Calculated properties

Sr2PdRhO6 (space group C2/m) by r²SCAN -> mh* along [10−1] 1.9 m0, hole effective mass at 20° from the normal to the ab plane 2.7 m0, hole mass along the b-axis 2.8 m0